Mn2CrGeS6 (R3), at 600 K by DFT (r2SCAN) (remark: metallic, and in good metals electrons carry most of the heat; the lattice part leaves out scattering by electrons, so may be too high) => κ_L 1.8 W/m·K, κ_L (isotopically pure) 1.8 W/m·K, lattice thermal conductivity of a polycrystal with 100 nm grains 1.5 W/m·K, lattice thermal diffusivity 0.79 mm²/s, heat capacity at constant volume (C_v) 2.24 MJ/(m³ K), anharmonic phonon linewidth as a percentage of phonon frequency (weighted by heat capacity) 4.5
LiUN2 (I41/amd), at 600 K by DFT (r2SCAN) => κ_L 5.0 W/m·K, κ_L (isotopically pure) 5.0 W/m·K, lattice thermal conductivity of a polycrystal with 100 nm grains 3.3 W/m·K, lattice thermal diffusivity 1.7 mm²/s, heat capacity at constant volume (C_v) 2.93 MJ/(m³ K), anharmonic phonon linewidth as a percentage of phonon frequency (weighted by heat capacity) 6.4
InGa2MoO6 (C2/c), at 600 K by r²SCAN+U => κ_L 9.5 W/m·K, κ_L (isotopically pure) 9.5 W/m·K, lattice thermal conductivity of a polycrystal with 100 nm grains 5.5 W/m·K, lattice thermal diffusivity 3.0 mm²/s, heat capacity at constant volume (C_v) 3.15 MJ/(m³ K), anharmonic phonon linewidth as a percentage of phonon frequency (weighted by heat capacity) 1.8